{"compound": "ZnSnP14", "space_group": "Pnma", "system": "P vacancy, site 8d at 0.14 0.05 0.12", "method": "HSE", "remark": "further charges may be stable", "transition level ε(+/−) measured from the VBM [eV]": 1.07, "transition level ε(+/−) measured down from the CBM [eV]": 0.82}
{"compound": "strontium gallium tantalate", "space_group": "I4/m, #87", "system": "Mg dopant on a Ga site", "method": "HSE", "remark": "further charges may be stable", "transition level ε(+/−) measured from the VBM [eV]": 0.40, "transition level ε(+/−) measured down from the CBM [eV]": 5.27}
{"compound": "Mg1 Se3 Zn2", "space_group": "Cc, #9", "system": "Se vacancy, Wyckoff site 4a, x = 0.39, y = 0.08, z = 0.13", "method": "DD-RSH-CAM", "transition level ε(2+/0) measured from the VBM [eV]": 2.09, "transition level ε(2+/0) measured down from the CBM [eV]": 1.43, "transition level ε(0/−) measured from the VBM [eV]": 3.32, "transition level ε(0/−) measured down from the CBM [eV]": 0.20, "transition level ε(−/2−) measured from the VBM [eV]": 3.38, "transition level ε(−/2−) measured down from the CBM [eV]": 0.14}
{"compound": "SrSnF6", "space_group": "Fm-3m", "system": "interstitial F", "method": "r²SCAN with HSE06 band edges", "transition level ε(+/0) measured from the VBM [eV]": 1.29, "transition level ε(+/0) measured down from the CBM [eV]": 6.80, "transition level ε(0/−) measured from the VBM [eV]": 2.94, "transition level ε(0/−) measured down from the CBM [eV]": 5.16}
{"compound": "Ca1 O5 Te2", "space_group": "P21/c, #14", "system": "O interstitial", "method": "r²SCAN with HSE06 band edges", "transition level ε(2+/0) measured from the VBM [eV]": 0.50, "transition level ε(2+/0) measured down from the CBM [eV]": 4.22, "transition level ε(0/2−) measured from the VBM [eV]": 2.59, "transition level ε(0/2−) measured down from the CBM [eV]": 2.12}
{"compound": "ordered MgSe0.8S0.2", "space_group": "Immm, #71", "system": "Br dopant on a Se site, 4j site at (0.5, 0, 0.3)", "method": "r²SCAN with HSE06 band edges", "transition level ε(+/0) measured from the VBM [eV]": 2.68, "transition level ε(+/0) measured down from the CBM [eV]": 0.01}
{"compound": "Al2 Sb6 Sr5", "space_group": "Pnma, #62", "system": "interstitial H", "method": "r²SCAN+rVV10 with HSE06 band edges", "remark": "further charges may be stable", "transition level ε(+/−) measured from the VBM [eV]": 0.37, "transition level ε(+/−) measured down from the CBM [eV]": 0.92}
{"compound": "BaCl2·H2O", "space_group": "Pnma, #62", "system": "O interstitial", "method": "HSE", "transition level ε(2+/+) measured from the VBM [eV]": 0.31, "transition level ε(2+/+) measured down from the CBM [eV]": 6.30, "transition level ε(+/0) measured from the VBM [eV]": 0.92, "transition level ε(+/0) measured down from the CBM [eV]": 5.70, "transition level ε(0/2−) measured from the VBM [eV]": 2.86, "transition level ε(0/2−) measured down from the CBM [eV]": 3.75}
{"compound": "Br6 Ca1 Li1 Y1", "space_group": "P-31c, #163", "system": "Cr dopant on a Li site", "method": "HSE", "transition level ε(2+/+) measured from the VBM [eV]": 1.15, "transition level ε(2+/+) measured down from the CBM [eV]": 4.07, "transition level ε(+/0) measured from the VBM [eV]": 3.28, "transition level ε(+/0) measured down from the CBM [eV]": 1.93}
{"compound": "Cu1 S7 Sn1 Tb3", "space_group": "P63, #173", "system": "Tb-on-Sn antisite", "method": "r²SCAN with HSE06 band edges", "remark": "further charges may be stable; 4f levels left out", "transition level ε(0/−) measured from the VBM [eV]": 0.40, "transition level ε(0/−) measured down from the CBM [eV]": 2.17}
{"compound": "In1 Se3 Si1", "space_group": "P-31m, #162", "system": "F dopant on a Se site", "method": "HSE", "remark": "further charges may be stable", "transition level ε(+/−) measured from the VBM [eV]": 1.58, "transition level ε(+/−) measured down from the CBM [eV]": 0.06}
{"compound": "alpha-AgI3O8", "system": "O interstitial", "method": "r²SCAN with HSE06 band edges", "transition level ε(−/2−) measured from the VBM [eV]": 1.56, "transition level ε(−/2−) measured down from the CBM [eV]": 2.17}
{"compound": "sulvanite-type copper vanadium telluride", "system": "interstitial H", "method": "r²SCAN+rVV10 with HSE06 band edges", "transition level ε(+/0) measured from the VBM [eV]": 0.56, "transition level ε(+/0) measured down from the CBM [eV]": 0.54, "transition level ε(0/−) measured from the VBM [eV]": 0.61, "transition level ε(0/−) measured down from the CBM [eV]": 0.48}
{"compound": "Mg3ZnO4", "space_group": "P-43m", "system": "N on O's site", "method": "r²SCAN with HSE06 band edges", "transition level ε(0/−) measured from the VBM [eV]": 2.87, "transition level ε(0/−) measured down from the CBM [eV]": 1.58}
{"compound": "Al2SiO5", "space_group": "Pnnm", "system": "interstitial Si", "method": "HSE", "transition level ε(4+/2+) measured from the VBM [eV]": 1.60, "transition level ε(4+/2+) measured down from the CBM [eV]": 5.22, "transition level ε(2+/+) measured from the VBM [eV]": 4.71, "transition level ε(2+/+) measured down from the CBM [eV]": 2.12, "transition level ε(+/0) measured from the VBM [eV]": 4.81, "transition level ε(+/0) measured down from the CBM [eV]": 2.02}
{"compound": "Cd2 K3 O6 Sb1", "space_group": "C2/m, #12", "system": "Sb-on-Cd antisite", "method": "r²SCAN with HSE06 band edges", "remark": "further charges may be stable", "transition level ε(3+/+) measured from the VBM [eV]": 2.01, "transition level ε(3+/+) measured down from the CBM [eV]": 1.32}
{"compound": "OII-hafnium oxide", "system": "S dopant on an O site, Wyck. 4c, x/a = 0.48, y/b = 0.25, z/c = 0.84", "method": "HSE", "remark": "further charges may be stable", "transition level ε(4+/2+) measured from the VBM [eV]": 1.29, "transition level ε(4+/2+) measured down from the CBM [eV]": 3.69, "transition level ε(2+/0) measured from the VBM [eV]": 1.58, "transition level ε(2+/0) measured down from the CBM [eV]": 3.40}
{"compound": "wurtzite-stannite copper zinc silicon selenide", "system": "interstitial H", "method": "r²SCAN with HSE06 band edges", "transition level ε(+/−) measured from the VBM [eV]": 0.67, "transition level ε(+/−) measured down from the CBM [eV]": 1.00}
{"compound": "Bi1 Ga1 Te1", "space_group": "Cm, #8", "system": "interstitial H", "method": "r²SCAN+rVV10 with HSE06 band edges", "transition level ε(+/−) measured from the VBM [eV]": 0.79, "transition level ε(+/−) measured down from the CBM [eV]": 0.70}
{"compound": "Y3Cu3Sb4", "space_group": "I-43d", "system": "Cu on Y's site", "method": "DD-RSH-CAM", "remark": "further charges may be stable", "transition level ε(0/−) measured from the VBM [eV]": 0.01, "transition level ε(0/−) measured down from the CBM [eV]": 0.41, "transition level ε(−/2−) measured from the VBM [eV]": 0.05, "transition level ε(−/2−) measured down from the CBM [eV]": 0.37}
{"compound": "ordered In0.5Al0.5Sb", "space_group": "R3m, #160", "system": "Sb vacancy, Wyckoff site 3a, x = 0, y = 0, z = 0.62", "method": "r²SCAN+rVV10 with HSE06 band edges", "remark": "further charges may be stable", "transition level ε(2−/3−) measured from the VBM [eV]": 1.06, "transition level ε(2−/3−) measured down from the CBM [eV]": 0.10}
{"compound": "amorphous Si0.4286N0.5714", "system": "Ti dopant on a Si site, site-averaged", "method": "HSE", "remark": "this method failed its lab check in oxides; a learned potential made the glass; the carrier often lies away from the defect", "transition level ε(+/0) measured from the VBM [eV]": 0.15, "transition level ε(+/0) measured down from the CBM [eV]": 4.06, "transition level ε(−/2−) measured from the VBM [eV]": 3.18, "transition level ε(−/2−) measured down from the CBM [eV]": 1.03, "transition level ε(0/2−) measured from the VBM [eV]": 3.03, "transition level ε(0/2−) measured down from the CBM [eV]": 1.18}
{"compound": "ordered CdTe0.5Se0.5", "space_group": "I-42d, #122", "system": "Te-on-Cd antisite", "method": "r²SCAN+rVV10 with HSE06 band edges", "transition level ε(2+/+) measured from the VBM [eV]": 0.18, "transition level ε(2+/+) measured down from the CBM [eV]": 1.29, "transition level ε(+/0) measured from the VBM [eV]": 0.61, "transition level ε(+/0) measured down from the CBM [eV]": 0.85, "transition level ε(0/−) measured from the VBM [eV]": 1.37, "transition level ε(0/−) measured down from the CBM [eV]": 0.10}
{"compound": "Cl4 Er1 H2 Pr1", "space_group": "P-6m2, #187", "system": "Zr dopant on a Pr site", "method": "r²SCAN+rVV10 with HSE06 band edges", "remark": "4f levels left out", "transition level ε(+/0) measured from the VBM [eV]": 3.60, "transition level ε(+/0) measured down from the CBM [eV]": 1.40}
{"compound": "NdMoO4Br", "space_group": "P-1", "system": "interstitial H", "method": "HSE", "remark": "4f levels left out", "transition level ε(+/0) measured from the VBM [eV]": 1.78, "transition level ε(+/0) measured down from the CBM [eV]": 1.28}
{"compound": "chalcopyrite MgSnAs2", "space_group": "I-42d", "system": "Sn on As's site", "method": "HSE", "transition level ε(+/0) measured from the VBM [eV]": 0.26, "transition level ε(+/0) measured down from the CBM [eV]": 1.04, "transition level ε(0/−) measured from the VBM [eV]": 0.93, "transition level ε(0/−) measured down from the CBM [eV]": 0.37}
{"compound": "tin(IV) sulfite", "space_group": "P21/c, #14", "system": "Ga dopant on a Sn site", "method": "HSE", "remark": "further charges may be stable", "transition level ε(0/−) measured from the VBM [eV]": 1.11, "transition level ε(0/−) measured down from the CBM [eV]": 3.27}
{"compound": "Ag2 Cu1 P1 Se4", "space_group": "I-4, #82", "system": "Ag vacancy, Wyck. 2c, x/a = 0, y/b = 0.5, z/c = 0.25", "method": "HSE", "transition level ε(0/−) measured from the VBM [eV]": 0.06, "transition level ε(0/−) measured down from the CBM [eV]": 1.22}
{"compound": "amorphous Al18.18O63.64Zr18.18", "system": "Ti dopant on a Zr site, site-averaged", "method": "HSE", "remark": "this method failed its lab check; a learned potential made the glass; the carrier often lies away from the defect", "transition level ε(+/0) measured from the VBM [eV]": 0.81, "transition level ε(+/0) measured down from the CBM [eV]": 4.47, "transition level ε(−/2−) measured from the VBM [eV]": 4.87, "transition level ε(−/2−) measured down from the CBM [eV]": 0.40}
{"compound": "CdCON2H4Cl2", "space_group": "P-1, #2", "system": "In dopant on a Cd site", "method": "r²SCAN+rVV10 with HSE06 band edges", "remark": "further charges may be stable", "transition level ε(+/−) measured from the VBM [eV]": 3.44, "transition level ε(+/−) measured down from the CBM [eV]": 1.82}
{"compound": "orthorhombic tantalum(V) nitride", "system": "Sn dopant on a Ta site, site (0, 0.13, 0.56), multiplicity 8, Wyckoff letter f", "method": "DD-RSH-CAM", "transition level ε(3+/2+) measured from the VBM [eV]": 0.51, "transition level ε(3+/2+) measured down from the CBM [eV]": 1.84, "transition level ε(2+/−) measured from the VBM [eV]": 0.64, "transition level ε(2+/−) measured down from the CBM [eV]": 1.71}
{"compound": "bismuth oxide", "space_group": "P-421c, #114", "system": "interstitial Li", "method": "r²SCAN with HSE06 band edges", "transition level ε(+/0) measured from the VBM [eV]": 2.67, "transition level ε(+/0) measured down from the CBM [eV]": 0.00}